Q: What does DFT (r2SCAN) give for Y3Mg3CuAuGa (P-6)?
A: The modulus of elasticity in shear is 33.0 GPa, the modulus of elasticity is 85.2 GPa, the ν is 0.29, the crystal density is 5.56 g/cm^3, the incompressibility K is 68.0 GPa and the universal anisotropy is 1.7.

Task: estimate the DFT (r2SCAN) result for monoclinic Ag2P3 (C2/m).
Answer: modulus of elasticity in shear 20.9 GPa, modulus of elasticity 57.4 GPa, ν 0.37, crystal density 5.24 g/cm^3, incompressibility K 70.8 GPa and universal anisotropy 7.0
When Ag2P3 (phase not stated) is measured, the density is 4.63 g/cm³ (293 K).

Q: What does r²SCAN+rVV10 give for CsNd2CuSe4 (Cmcm)?
A: The modulus of elasticity in shear is 25.9 GPa, the modulus of elasticity is 66.0 GPa, the ν is 0.27, the crystal density is 5.80 g/cm^3, the incompressibility K is 48.5 GPa and the universal anisotropy is 0.39.

Q: What does r²SCAN+U give for monoclinic V2Sc2MgO8 (C2)?
A: The modulus of elasticity in shear is 54.3 GPa, the modulus of elasticity is 141 GPa, the ν is 0.30, the crystal density is 3.48 g/cm^3, the incompressibility K is 108 GPa and the universal anisotropy is 0.89.

Q: What does DFT (r2SCAN) give for monoclinic Sn2Cu2Ca (C2/m)?
A: The modulus of elasticity in shear is 31 GPa and the modulus of elasticity is 82 GPa.

Q: What does DFT (r2SCAN) give for NiRh7 (Fm-3m)?
A: The modulus of elasticity in shear is 148 GPa, the modulus of elasticity is 376 GPa, the ν is 0.27, the crystal density is 12 g/cm^3, the incompressibility K is 267 GPa and the universal anisotropy is 0.37.

Task: estimate the DFT (r2SCAN) result for monoclinic Au3Pt2La2 (C2/m).
Answer: modulus of elasticity in shear 25.7 GPa, modulus of elasticity 71.4 GPa, ν 0.39, crystal density 13.5 g/cm^3, incompressibility K 106 GPa and universal anisotropy 1.0

Q: What does DFT (r2SCAN) give for hexagonal GdFrO2 (P63/mmc)?
A: The modulus of elasticity in shear is 39.2 GPa, the modulus of elasticity is 101 GPa, the ν is 0.29, the crystal density is 8.62 g/cm^3, the incompressibility K is 80.0 GPa and the universal anisotropy is 1.9.

Task: estimate the DFT (r2SCAN) result for tetragonal Mg3CaSiN4 (I41/a).
Answer: modulus of elasticity in shear 76.5 GPa, modulus of elasticity 192 GPa, ν 0.25, crystal density 3.02 g/cm^3, incompressibility K 129 GPa and universal anisotropy 0.11

Q: What does DFT (r2SCAN) give for monoclinic V3InO9 (C2/c)?
A: The modulus of elasticity in shear is 21.1 GPa, the modulus of elasticity is 52.1 GPa, the ν is 0.23, the crystal density is 3.14 g/cm^3, the incompressibility K is 31.3 GPa and the universal anisotropy is 0.84.

Task: estimate the DFT (r2SCAN) result for LaMgPt2Ga (I-4m2).
Answer: modulus of elasticity in shear 22.5 GPa, modulus of elasticity 63.2 GPa, ν 0.40, crystal density 10.2 g/cm^3, incompressibility K 107 GPa and universal anisotropy 0.11

Task: estimate the r²SCAN+rVV10 result for rhombohedral AlSiSe (R-3m).
Answer: modulus of elasticity in shear 24.0 GPa, modulus of elasticity 60.0 GPa, ν 0.25, crystal density 3.17 g/cm^3, incompressibility K 33.7 GPa and universal anisotropy 2.8

Task: estimate the DFT (r2SCAN) result for Heusler SnMnRh2.
Answer: modulus of elasticity in shear 69.3 GPa, modulus of elasticity 185 GPa, ν 0.34, crystal density 10.3 g/cm^3, incompressibility K 187 GPa and universal anisotropy 1.7

Q: What does DFT (r2SCAN) give for cubic Ca8N4Se (F-43m)?
A: The modulus of elasticity in shear is 12.7 GPa, the modulus of elasticity is 35.2 GPa, the ν is 0.39, the crystal density is 2.53 g/cm^3, the incompressibility K is 52.9 GPa and the universal anisotropy is 3.4.

Task: estimate the DFT (r2SCAN) result for La2Ag4GaAl3 (P-4m2).
Answer: modulus of elasticity in shear 31.4 GPa, modulus of elasticity 83.6 GPa, ν 0.33, crystal density 6.70 g/cm^3, incompressibility K 81.8 GPa and universal anisotropy 0.67

Q: What does DFT (r2SCAN) give for monoclinic TcAcSrN4 (P21/m)?
A: The modulus of elasticity in shear is 15.0 GPa, the modulus of elasticity is 40.9 GPa, the ν is 0.37, the crystal density is 6.15 g/cm^3, the incompressibility K is 38.9 GPa and the universal anisotropy is 8.7.

Q: What does DFT (r2SCAN) give for orthorhombic Pd2MgSi (Cmcm)?
A: The modulus of elasticity in shear is 50 GPa and the modulus of elasticity is 133 GPa.

Q: What does DFT (r2SCAN) give for tetragonal Pd2LaO4 (I41/a) (no spin)?
A: The modulus of elasticity in shear is 42.3 GPa and the modulus of elasticity is 116 GPa.

Task: estimate the DFT (r2SCAN) result for monoclinic Zn3Au2La2 (C2/m).
Answer: modulus of elasticity in shear 21.8 GPa, modulus of elasticity 59.6 GPa, ν 0.37, crystal density 9.42 g/cm^3, incompressibility K 71.9 GPa and universal anisotropy 1.8

Task: estimate the DFT (r2SCAN) result for rhombohedral Nb7Zr (R-3m).
Answer: modulus of elasticity in shear 19 GPa and modulus of elasticity 55 GPa

Task: estimate the r²SCAN+rVV10 result for monoclinic PtLa6Se3S2 (C2/m).
Answer: modulus of elasticity in shear 35.3 GPa, modulus of elasticity 91.7 GPa, ν 0.30, crystal density 6.76 g/cm^3, incompressibility K 76.0 GPa and universal anisotropy 1.2

Q: What does DFT (r2SCAN) give for NiRhB (Pnma)?
A: The modulus of elasticity in shear is 85 GPa and the modulus of elasticity is 231 GPa.

Q: What does DFT (r2SCAN) give for tetragonal Be4Cu3Pt (I4/mmm)?
A: The modulus of elasticity in shear is 72 GPa and the modulus of elasticity is 188 GPa.

Task: estimate the r²SCAN+U result for triclinic FeSrF6 (P-1).
Answer: modulus of elasticity in shear 14.8 GPa, modulus of elasticity 38.0 GPa, ν 0.29, crystal density 4.24 g/cm^3, incompressibility K 9.8 GPa and universal anisotropy 29